Simulation summary

CoNi6Sb in P4/mmm, +1% biaxial strain in the (110) plane by PBEsol+DMFT => largest lasting magnetic moment of any d shell in the paramagnetic regime 1.552 μ_B, maximum equal-time d-shell moment 1.853 μ_B
YOBr in P4/nmm by r²SCAN+rVV10 => E_above_hull 0.0 meV per atom, cohesion energy 6.16 eV/atom, mass density 5.08 g/cm3
K5Tl3O in Cmcm by r2SCAN => m_e*[001] 0.40 m_e, m_e*[010] 0.62 m_e, electron effective mass along the a axis 0.87 m_e
HfPdSn(100) on top of BaCeO3(010) by r²SCAN+rVV10 with HSE06 band edges => hole barrier from HfPdSn into BaCeO3 2.62 eV, electron barrier from BaCeO3 into HfPdSn -0.69 eV
HfSiO4 in I41/amd, F on O's site next to a vacancy of O by r2SCAN => pair binding energy (> 0 is attractive) for F_{O}^{+} + V_{O}^{2+} → (F_{O}–V_{O})^{3+} 0.24 eV, pair binding energy (> 0 is attractive) for F_{O}^{+} + V_{O}^{0} → (F_{O}–V_{O})^{+} 0.47 eV
ZrTiW4Mo6 in C2/m by PET-OMat-S (machine-learned potential) => enthalpy of formation -0.06 eV/atom
Hf3ZrO8 in I-42m, Nb substituting for Hf, site 2a: 0 0 0 by DD-RSH-CAM => full width at half maximum of the emission band at 300 K for hole capture at charge 0 0.74 eV
TlInSe in C2/m, (100)-oriented surface, film 16.2 angstroms in thickness by r2SCAN => WF 3.43 eV
Zr3TiSeTe7 in P3m1, Bi substituting for Te (site 6 of 7), 1 in every 21 substituted by PBEsol (remark: doubtful: it includes the strain energy of another functional's geometry) => substitutional energy 1.42 eV
Pd3PtIn in P-1 by r2SCAN => EFG tensor eigenvalue V_zz for In -1.07 ×10²¹ V/m², In-site field-gradient asymmetry parameter 0.08, magnitude of the In quadrupole coupling constant 19.9 MHz, max. NQR freq. (In) 3.32 MHz
YRuB2 in Pnma by PBEsol => ω_ln 27.7 meV, London penetration depth λ_L in the clean limit 129 nm, superconducting gap anisotropy on the Fermi surface 49 %, twice the first moment of the Eliashberg function α²F(ω) 1478 meV²
Y3Ni4P4 in Immm by RPBE => RPBE adsorption energy of N -0.39 eV
amorphous Si58Y37Ti5 oxynitride with 12% N by r2SCAN (remark: a learned potential made the glass) => E_form -3.022 eV/atom
C11H11N3S2 in P-1 by r²SCAN+rVV10 => C44 8.9 GPa, C55 10.6 GPa, C66 7.0 GPa, C14 3.3 GPa, C15 4.0 GPa, C16 2.5 GPa
NiPdAg2O4 in P2/m by HSE06 => enthalpy of formation -0.45 eV/atom
TiO2 in Pbcn by HSE06 => calculated smallest direct band-gap energy E_g,dir 3.63 eV, mass density 4.31 g/cm3, energy above the lowest-energy combination of other phases 34 meV per atom [measured: TiO2 (anatase, I41/amd): smallest direct gap 3.5 eV; TiO2 (phase not stated): density 4.1 g/cm³]